Crystal & Space group & Functional & Result \\
\hline
SiGe3 & R3m & PET-OMAD-S (machine-learned potential) & cell volume V (hexagonal axes) 263.6 Å³; number of formula units Z 3 \\
Ba7Sr2Ag2 & Cm & r2SCAN & cell volume V 1208 Å³; number of atoms in the cell 22 \\
RuIr3 & Pm-3m & MS-B86bl & cell volume V 55.26 Å³; number of atoms in the cell 4 \\
Sn2Ca & P-3m1 & r2SCAN & cell volume V 91.31 Å³; number of formula units Z 1; volume per atom 30.44 Å³ \\
manganese monosulfide & R-3m & r2SCAN & cell volume V (hexagonal axes, Z = 3) 103.4 Å³ \\
ScInB4N6 & P3m1 & PBEsol & cell volume V 101.8 Å³; number of formula units Z 1; volume per atom 8.480 Å³ \\
NbCoNi & Cmcm & MACE-MPA-0 (machine-learned potential) & cell volume V (Z = 4) 157.9 Å³; volume per atom 13.15 Å³ \\
Ru3Ti2Zr2N7 & R3m & PBEsol & cell volume V (hexagonal axes, 42 atoms) 423.9 Å³ \\
VTiO3 & R-3 & r2SCAN & cell volume V (hexagonal axes, 30 atoms) 308.4 Å³ \\
AuAsTe & Pca21 & r2SCAN+D4 & cell volume V (12 atoms) 314.2 Å³ \\
Zn2AuInTe4 & I-42m & r2SCAN & cell volume V 493.9 Å³; number of atoms in the cell 16 \\
chalcopyrite LiGaTe2 & I-42d & HSE06 & cell volume V 481.0 Å³; number of formula units Z 4 \\
Sn4SiGeP8 & Pm & PBE & cell volume V 368.0 Å³; number of formula units Z 1 \\
Ti4Cu2Co & R-3m & HSE06 & cell volume V (hexagonal axes, Z = 3) 314.8 Å³ \\
RuGe & Pm-3m & CHGNet 0.3.0 (machine-learned potential) & cell volume V (Z = 1) 28.35 Å³ \\
Sn3Sr14As12 & R3 & r2SCAN+rVV10 & cell volume V (hexagonal axes) 2550 Å³; number of atoms in the cell 87; volume per atom 29.31 Å³ \\
NiIrW2 & Pmm2 & HISS & cell volume V (4 atoms) 55.29 Å³ \\
TiPt5Zn2 & I4/mmm & r2SCAN & cell volume V 234.4 Å³; number of atoms in the cell 16; volume per atom 14.65 Å³ \\
HfCaF6 & C2/m & LDA & cell volume V (Z = 2) 290.5 Å³ \\
MgSc2Y & P4mm & r2SCAN & cell volume V 105.8 Å³; number of formula units Z 1 \\
Ca2LiAsO & P4/mmm & rMS-RPBEl & cell volume V (5 atoms) 93.36 Å³; volume per atom 18.67 Å³ \\
InCa2KCl6 & R3 & PBEsol & cell volume V (hexagonal axes) 867.6 Å³; number of atoms in the cell 30 \\
GaSeF & P63mc & HSE06 & cell volume V (6 atoms) 95.35 Å³ \\
cubic dicopper sulfide & - & PBEsol & cell volume V 164.4 Å³; number of atoms in the cell 12 \\